[r²SCAN] NaHP2O6 [C2/c]: conventional cell volume = 540.0 Å³, number of formula units Z = 4
[HSE] MgMnCo2 [P4/mmm] (remark: doubtful: it relaxed to a cell whose proportions differ from the given one's by over 8%): conventional cell volume (4 atoms) = 61.56 Å³
[MACE-MPA-0+D3(BJ) (machine-learned potential)] TiSiO4 [Pmc21]: conventional cell volume = 153.8 Å³, number of formula units Z = 2
[r²SCAN] MgCoIr [Imma]: conventional cell volume (Z = 4) = 177.7 Å³, volume per atom = 14.81 Å³
[r²SCAN] BiOsO4 [Pnna]: conventional cell volume = 311.5 Å³, number of formula units Z = 4
[r²SCAN+rVV10] BaAu2Te2 [I4_1/amd]: conventional cell volume (20 atoms) = 689.4 Å³, volume per atom = 34.47 Å³
[GGA-PBE] Sr2CoReO6 [I4/m]: conventional cell volume = 249.4 Å³, number of atoms in the cell = 20, volume per atom = 12.47 Å³
[SevenNet-l3i5 (machine-learned potential)] Sr6ZnGa [Cmmm]: conventional cell volume (16 atoms) = 693.4 Å³, volume per atom = 43.34 Å³
[r²SCAN] Li2ScInO4 [P2/m]: conventional cell volume = 84.16 Å³, number of atoms in the cell = 8, volume per atom = 10.52 Å³
[MS-PBEl] ScAuGe [P63mc]: conventional cell volume = 111.4 Å³, number of atoms in the cell = 6, volume per atom = 18.57 Å³
[GGA-PBEsol] GaP (gallium(III) phosphide) [R-3m]: conventional cell volume (hexagonal axes, Z = 6) = 241.9 Å³
[PET-OMat-S (machine-learned potential)] PtHg2 [Fm-3m]: conventional cell volume (Z = 4) = 277.9 Å³